Calculated properties

At the r²SCAN+rVV10 level, Ag2ZrTe3(100) in C2/m, no. 12 (Ag-terminated, with Te beneath) shows a calculated surface band gap of 0.56 eV.

At the r²SCAN level, Er(SeO3)Cl(010) in Pnma, no. 62 (O-terminated, with ErSeOCl beneath) (remark: 4f levels left out) shows a calculated surface band gap of 4.75 eV.